Simulation summary

Formula	Space group	Functional	Density ρ [g/cm³]	Energy relative to competing phases [meV per atom]	Cohesive energy Ec [eV per atom]
ordered As2Te0.5Se2.5	P1	r2SCAN+rVV10	4.92	45	2.90